Computed values

At the AM05 level, AuP3O8 [C2/m, no. 12] shows a cell volume (24 atoms) of 325.1 Å³.

At the HSE06 hybrid DFT level, CuNb2Hf2 [I4/mmm, no. 139] shows a volume of the unit cell (10 atoms) of 185.1 Å³.

According to PET-OMat-S (machine-learned potential), SnCo4Mn2Sb [R-3m, no. 166] has a cell volume V (hexagonal axes) of 323.4 Å³ and a number of atoms in the cell of 24.

According to GGA-PBEsol, Co3YPu4 [I4/mcm, no. 140] (remark: doubtful) has a cell volume of 608.6 Å³, a number of atoms in the cell of 32 and a volume per atom of 19.02 Å³.

At the GGA-PBEsol level, Zn2CdMgTe4 [I-42m, no. 121] shows a unit cell volume of 491.7 Å³, a number of formula units Z of 2 and a volume per atom of 30.73 Å³.

At the r2SCAN meta-GGA level, W2LaN3 [Cmmm, no. 65] shows a cell volume of 798.6 Å³ and a number of formula units Z of 10.

According to EAM (force field), Al3PtTa2 [R-3m, no. 166] (remark: doubtful: it relaxed to a cell whose proportions differ from the given one's by over 8%) has a unit cell volume (hexagonal axes, Z = 3) of 303.7 Å³ and a volume per atom of 16.87 Å³.

At the r2SCAN+U level, AlV2O5B [Pbam, no. 55] shows a volume of the conventional unit cell (36 atoms) of 337.0 Å³.